Fe14ZnGe (Cmmm) | DFT (r2SCAN) | volume: 11.9 Å³ per atom
C2H4CdN8O2 (P-1) | r²SCAN+rVV10 | distance to the next valence band: 0.54 eV
FePd5 (P-62m) | DFT (r2SCAN) | mean Bader basin volume (Fe): 10.9 Å³ | mean Bader basin volume (Pd): 15.3 Å³
NiTaO(PO4)2 (Pnma) | r²SCAN+U | hole mass (along b): 2.4 m_e
Heusler ScPd2In (Fm-3m) | DFT (r2SCAN) | permittivity at 633 nm (ε1): -3.6 | permittivity at 633 nm (ε2): 5.2
SrLa2Bi9 (P4/mmm) | r²SCAN+rVV10 | mean Bader charge (Sr): 1.35 e | mean Bader charge (La): 1.44 e | mean Bader charge (Bi): -0.47 e
MoSb2O6 (P-1), positive charge carriers (holes) | r²SCAN + spin-orbit coupling | highest power factor over relaxation time (300 K): 11 ×10¹⁰ W/(m K² s) | highest power factor over relaxation time (600 K): 16 ×10¹⁰ W/(m K² s) | highest power factor over relaxation time (900 K): 17 ×10¹⁰ W/(m K² s)
SnGeSSe (Pmmn), at 0.5 GPa | hybrid DFT (HSE06) (remark: doubtful: it relaxed to a cell whose proportions differ from the given one's by over 8%) | volume: 24.8 Å³ per atom
C20H15NO3 (P-1) | r²SCAN+rVV10 | energy above hull: 175 meV/atom | cohesive energy: 5.35 eV/atom | density: 1.44 g/cm³
Ge5Si3 (Pm), +3.6% biaxial strain in the (001) plane, other dimensions held | MACE-MPA-0 (machine-learned potential) | lowest optical phonon at the zone centre (negative if imaginary): 79.37 cm⁻¹
ZrO2-HfO2-SiO2 glass (20 mol% HfO2 and 6 mol% SiO2, balance ZrO2) | r²SCAN+rVV10 (remark: a learned potential made the glass) | density: 6.13 g/cm³
GdVO2(SeO3)2 (P21/m) | DFT (r2SCAN) | field gradient Vzz (V): -7.51 ×10²¹ V/m² | field gradient's asymmetry (V): 0.27 | quadrupole coupling size (V): 9.44 MHz | highest NQR line (V): 2.01 MHz